First-principles data

Calculations on rhombohedral ErAl$_{3}$ [R$\bar{3}$m] with DFT (r2SCAN) yield a unscreened plasma energy of free electrons of 4.05 eV, a least unscreened plasma energy over polarisations of 3.96 eV, a lowest plasmon of 15.28 eV, a plasmonic quality −ε1/ε2 at 633 nm of 0.03, a sunlight absorbed by an opaque piece of 37 % and a daylight through a 10 nm film of 14 %.
Calculations on orthorhombic TlGdMnSe$_{3}$ [Cmcm] with r2SCAN+rVV10 yield an electron mass (along c) of 2.7 m_e, an electron mass (along a) of 4.5 m_e and an electron mass (along b) of 7.4 m_e.
Calculations on orthorhombic BeZnS$_{2}$ [Pna2$_{1}$] with DFT (PBEsol) yield a mean electron effective mass of 0.45 m_e.
With DFT (r2SCAN), we obtain for orthorhombic Ti$_{2}$Ga$_{3}$Al$_{3}$ [Pmmm] (remark: metallic, and in good metals electrons carry most of the heat) a bulk over shear modulus of 1.88, a longitudinal sound speed of 6.08 km/s, a transverse sound speed of 3.39 km/s, a mean sound speed of 3.78 km/s, a Debye temperature of 453 K and a minimum lattice thermal conductivity of 1.2 W/(m K).
With r2SCAN+SOC, we obtain for tetragonal La$_{2}$CoNi$_{3}$As$_{4}$ [P$\bar{4}$m2] an orbital moments (spins along c, Co) of 0.069 μB and an orbital moments (spins along a, Co) of 0.061 μB.
Calculations on tetragonal Mg$_{3}$ZnO$_{4}$ [I$\bar{4}$2m] with DFT (PBEsol) yield a lowest optical phonon at the zone centre (negative if imaginary) of 186.6 cm⁻¹, a mean lattice thermal conductivity at 300 K of 32.96 W/(m K), a lattice thermal conductivity across the c axis at 300 K of 34.21 W/(m K), a lattice thermal conductivity along the c axis at 300 K of 30.45 W/(m K) and a mean lattice thermal conductivity at 300 K with a single isotope of each element of 35.26 W/(m K).
With r2SCAN shifted to the HSE06 gap, we obtain for rhombohedral BaHf$_{4}$(PO$_{4}$)$_{6}$ [R$\bar{3}$] a refractive index at 589 nm (across c) of 1.66 and a refractive index at 589 nm (along c) of 1.68.
Calculations on ε-ZrH$_{2}$ [I4/mmm] with DFT (r2SCAN) yield a bulk modulus of 138 GPa. Experiment gives it a bulk modulus of 125 GPa.